Calculated properties

At the r²SCAN+rVV10 level, cubic magnesium selenide (100) with a tetragonal AgLaOS (102) overlayer shows a work of separation of 1.24 J/m², a shortest interfacial contact distance of 1.97 Å and an interface dipole potential step ΔV of -0.18 eV.